Formula	Symmetry	Case	Functional	Result
Cs2Ca2W3O12	P2_13	-	r2SCAN meta-GGA	ε_inf 2.65; lowest zone-center optical phonon frequency -33 cm⁻¹; highest Γ-point phonon frequency including LO–TO splitting 983 cm⁻¹
Ba2InUO6	Fm-3m	-	r2SCAN+U	ρ_calc 7.58 g cm⁻³; energy above the convex hull of competing phases 6 meV/atom
Rb2NaScI6	Fm-3m	-	r2SCAN+rVV10	formation energy from the elements -1.53 eV atom⁻¹
In4Ga2Bi3	R-3m	-	r2SCAN meta-GGA	magnetic moment 0.00 μB/atom
Li2NiMnO4	P2/m	-	a learned potential, quasi-harmonic to first order, on a structure that the potential relaxed and DFT didn't	mean linear thermal expansivity at 300 K calculated with a machine-learned force field (MLFF) 15.2 ppm/K; average coefficient of linear thermal expansion between 300 and 1000 K from a machine-learned interatomic potential 17.8 ppm/K; Grüneisen parameter γ at 300 K (MLIP) 1.61; thermal pressure coefficient αK_T at 300 K (MLIP) 5.87 MPa/K
Li7ZnSi4	R-3m	far pair	r2SCAN meta-GGA	density of states N(E) averaged over approximately EF ± 0.4 eV 0.193 states/eV per atom
LuTiO3Cl	C2/m	(100) surface, 9.5 Å film	DFT (PBE)	theoretical energy band gap 2.57 eV
KTaO3	Pm-3m	-1.2% biaxial strain in the (001) plane	DFT (PBEsol)	strain energy 6.370 meV/atom; average in-plane stress (tensile positive) -6.532 GPa